Simulation summary

DFT (PBEsol) run on TaFeNi2 [No. 123] finished: compression modulus = 244 GPa
r²SCAN+U run on Rb2Np2O7 [No. 74] finished: E above hull = 0.0 meV atom⁻¹, ρ = 6.59 g cm⁻³
hybrid DFT (HSE06) run on Sr2HFCl2 [No. 115] finished: wavenumber of the lowest-lying optical phonon at the Brillouin zone centre (negative if imaginary) = 102.1 cm^-1
DFT (r2SCAN) run on zinc-blende ZnS [F-43m], Na on Zn's site next to a vacancy of Zn (remark: Na_Zn–v_Zn can rearrange into a lower defect) finished: Eb (> 0 is attractive) for (Na_Zn-V_Zn)[1-] formed from Na_Zn[1-] + V_Zn[0] = 0.80 eV, Eb (> 0 is attractive) for (Na_Zn-V_Zn)[3-] formed from Na_Zn[1-] + V_Zn[2-] = -0.91 eV
hybrid DFT (HSE06) run on C16H16N2O10Zn [No. 1] finished: computed minimum direct energy gap = 4.11 eV, computed band gap with SOC = 4.01 eV
DFT (r2SCAN) run on Zr3Ni4Ge4 [No. 71] finished: enthalpy of formation = -0.77 eV atom⁻¹
hybrid DFT (HSE06) run on K2CdGeO4 [I-4], (100) surface, 14.7 Å film finished: E_vac − E_CBM = 2.83 eV
DFT (r2SCAN) run on CaCu3SiGe3O12 [R-3] finished: maximum local spin moment = 0.685 μB